Computed values

[LDA] BiNiLa [F-43m, no. 216], +2.4% shear strain between [001] and [110]: lowest Γ-point phonon frequency excluding acoustic modes (imaginary reported as negative) = 115.3 cm^-1
[PBEsol] Sn3Ta4Sc4Ge [I4mm, no. 107]: lowest Γ-point phonon frequency excluding acoustic modes (imaginary reported as negative) = 68.43 cm^-1
[PET-OMat-S+D3(BJ) (machine-learned potential)] IrSrCsH6 [F-43m, no. 216]: lowest Γ-point phonon frequency excluding acoustic modes (imaginary reported as negative) = 76.55 cm^-1
[r2SCAN+D3(BJ)-ATM] CuBa2O2F [R-3m, no. 166], -1% biaxial strain in the (0001) plane: lowest Γ-point phonon frequency excluding acoustic modes (imaginary reported as negative) = 49.23 cm^-1, average electronic part of the relative permittivity = 3.523, static refractive index n(0) averaged over directions = 1.877, birefringence (ne − no) = -0.139
[PET-OMat-S (machine-learned potential)] InAg3Ba2 [Cm, no. 8]: lowest Γ-point phonon frequency excluding acoustic modes (imaginary reported as negative) = 43.38 cm^-1
[HSE03+SOC] RuMoTi2 [P4/mmm, no. 123]: lowest Γ-point phonon frequency excluding acoustic modes (imaginary reported as negative) = 155.4 cm^-1
[PBEsol] CdGa4 [C2/m, no. 12]: lowest Γ-point phonon frequency excluding acoustic modes (imaginary reported as negative) = 35.66 cm^-1
[GFN1-xTB (tight binding)] B2PAs [P-4m2, no. 115], +0.75% biaxial strain in the (100) plane: lowest Γ-point phonon frequency excluding acoustic modes (imaginary reported as negative) = 219.2 cm^-1
[PBEsol] Pb4SSe2Te [R3m, no. 160], at 3 GPa: lowest Γ-point phonon frequency excluding acoustic modes (imaginary reported as negative) = 43.25 cm^-1
[PBEsol] CaAu2AgZn2 [P-3m1], -1% biaxial strain in the (0001) plane: lowest Γ-point phonon frequency excluding acoustic modes (imaginary reported as negative) = 61.10 cm^-1
[PBEsol+D3(BJ)] LiCsSe [P-6m2, no. 187]: lowest Γ-point phonon frequency excluding acoustic modes (imaginary reported as negative) = 85.91 cm^-1
[rVV10] 3R-TaS2, +2% biaxial strain in the (0001) plane: lowest Γ-point phonon frequency excluding acoustic modes (imaginary reported as negative) = 204.5 cm^-1
[HSE12s] GeTaSi2C3Sn [Cm, no. 8]: lowest Γ-point phonon frequency excluding acoustic modes (imaginary reported as negative) = 117.5 cm^-1
[PBEsol] NbTaSr2O7 [Cm, no. 8], -1.5% biaxial strain in the (001) plane: lowest Γ-point phonon frequency excluding acoustic modes (imaginary reported as negative) = 70.95 cm^-1, average electronic part of the relative permittivity = 3.409, static refractive index n(0) averaged over directions = 1.846
[MACE-MPA-0 (machine-learned potential)] Ga2ZnSe4 [P-42m, no. 111]: lowest Γ-point phonon frequency excluding acoustic modes (imaginary reported as negative) = 68.81 cm^-1
[PBEsol] InAgAuCu [I-4m2, no. 119]: lowest Γ-point phonon frequency excluding acoustic modes (imaginary reported as negative) = 91.44 cm^-1